DFT results

At the r2SCAN level, K₂TlLaO₄ (P2/m) shows a mean Bader basin volume (K) of 18.9 Å³, a mean Bader basin volume (Tl) of 17.6 Å³, a mean Bader basin volume (La) of 18.6 Å³ and a mean Bader basin volume (O) of 15.8 Å³.

At the r2SCAN level, Sr₂AlRuO₆ (Fm3̄m) shows a mean Bader basin volume (Sr) of 14.9 Å³, a mean Bader basin volume (Al) of 3.1 Å³, a mean Bader basin volume (Ru) of 9.4 Å³ and a mean Bader basin volume (O) of 11.9 Å³.

At the r2SCAN level, Hf₃Zr₃NiSn₂ (P6̄2m) shows a mean Bader basin volume (Hf) of 18.7 Å³, a mean Bader basin volume (Zr) of 17.7 Å³, a mean Bader basin volume (Ni) of 21.5 Å³ and a mean Bader basin volume (Sn) of 29.6 Å³.

At the r2SCAN level, Fe₂Ni (C2/m) shows a mean Bader basin volume (Fe) of 11.2 Å³ and a mean Bader basin volume (Ni) of 12.0 Å³.

According to r2SCAN, CaPr₂B₁₀O₁₉ (C2) has a mean Bader basin volume (Ca) of 11.8 Å³, a mean Bader basin volume (Pr) of 16.8 Å³, a mean Bader basin volume (B) of 1.3 Å³ and a mean Bader basin volume (O) of 13.9 Å³.

According to r2SCAN, La2Pd9Bi (P4/mmm) has a mean Bader basin volume (La) of 18.1 Å³, a mean Bader basin volume (Pd) of 18.0 Å³ and a mean Bader basin volume (Bi) of 19.0 Å³.

At the r²SCAN+rVV10 level, LaPd₃Bi₃ (P6₃/m) shows a mean Bader basin volume (La) of 21.9 Å³, a mean Bader basin volume (Pd) of 21.1 Å³ and a mean Bader basin volume (Bi) of 28.4 Å³.

According to r²SCAN+rVV10, C26H24Cl2FeN8O10S2 (P-1) has a mean Bader basin volume (Cl) of 5.4 Å³.

According to r2SCAN, YAgHgCd (F4̄3m) has a mean Bader basin volume (Y) of 15.8 Å³, a mean Bader basin volume (Ag) of 23.3 Å³, a mean Bader basin volume (Hg) of 26.7 Å³ and a mean Bader basin volume (Cd) of 20.9 Å³.

At the r2SCAN level, Sr₄RhTi₃O₁₂ (C2/m) shows a mean Bader basin volume (Sr) of 15.4 Å³, a mean Bader basin volume (Rh) of 10.3 Å³, a mean Bader basin volume (Ti) of 6.7 Å³ and a mean Bader basin volume (O) of 12.2 Å³.

According to r2SCAN, CaAlIrO6 (P-31c) has a mean Bader basin volume (Ca) of 12.2 Å³, a mean Bader basin volume (Al) of 3.1 Å³, a mean Bader basin volume (Ir) of 10.2 Å³ and a mean Bader basin volume (O) of 13.9 Å³.

According to r2SCAN, SrFeIrAs₂ (I4̄m2) has a mean Bader basin volume (Sr) of 19.1 Å³, a mean Bader basin volume (Fe) of 12.1 Å³, a mean Bader basin volume (Ir) of 22.1 Å³ and a mean Bader basin volume (As) of 23.1 Å³.

At the r2SCAN level, PtSiP (P2₁) shows a mean Bader basin volume (Pt) of 20.3 Å³, a mean Bader basin volume (Si) of 11.0 Å³ and a mean Bader basin volume (P) of 17.2 Å³.

According to r2SCAN, β-DyAl₃ (R3̄m) has a mean Bader basin volume (Dy) of 17.2 Å³ and a mean Bader basin volume (Al) of 19.7 Å³.

At the r²SCAN+U+rVV10 level, MnAl₂I₂Br₆ (C2/m) shows a mean Bader basin volume (Mn) of 12.5 Å³, a mean Bader basin volume (Al) of 5.7 Å³, a mean Bader basin volume (I) of 54.4 Å³ and a mean Bader basin volume (Br) of 38.7 Å³.

At the r2SCAN level, BaScCo₄P₄ (P4/mmm) shows a mean Bader basin volume (Ba) of 24.5 Å³, a mean Bader basin volume (Sc) of 10.5 Å³, a mean Bader basin volume (Co) of 11.4 Å³ and a mean Bader basin volume (P) of 17.8 Å³.